Computed values

* titanium chromium sulfide TiCrS2 in #164: MACE-MPA-0 (machine-learned potential) unit-cell volume (4 atoms) 61.08 Å³